First-principles data

Calculations on tetragonal TaO₂(100)/rhombohedral AlF₃(011̄2) with r²SCAN+rVV10 yield a minimum atom–atom distance between film and substrate of 1.88 Å and a dipole potential step across the interface of -2.41 eV.
With r2SCAN, we obtain for LaMg2Ag2Sn2 (R-3m) an average volume per atom of 23.2 Å³/atom.
With r2SCAN, we obtain for CrTi6S12 (C2/m) an electronic DOS at the Fermi energy of 0.36 per eV per atom.
With r2SCAN, we obtain for Al3AsP2 (Cmc21) a mass density of 2.83 g cm⁻³, an energy relative to competing phases of 8 meV per atom and a cohesive energy of the solid of 4.10 eV atom⁻¹.
With r²SCAN+rVV10, we obtain for rhombohedral RbLuS₂(0001)/InSe(0001) (P6₃/mmc) an ideal work of separation of 0.240 J/m^2, a minimum atom–atom distance between film and substrate of 3.74 Å and a dipole potential step across the interface of -2.33 eV.
With LDA, we obtain for a (001) film of Al₄CoY₂Ge₂ (around 10 Å in thickness, indices relative to the ordered structure's axes) (remark: doubtful) a D(E) averaged from about 0.2 eV below to about 0.2 eV above EF of 0.625 states/eV per atom.
With r2SCAN, we obtain for Au3Sn2Ge2 (C2/m) a closest Au–Ge contact distance of 2.49 Å and a closest Au–Sn contact distance of 2.79 Å.
Calculations on AuRb₅I₄ (I4/mmm, tetragonal) with r²SCAN+rVV10 yield an energy above the convex hull of 29 meV per atom, a cohesive energy of the solid of 2.77 eV atom⁻¹, a mass density of 3.98 g cm⁻³ and a heat of formation with spin-orbit effects included of -1.366 eV atom⁻¹.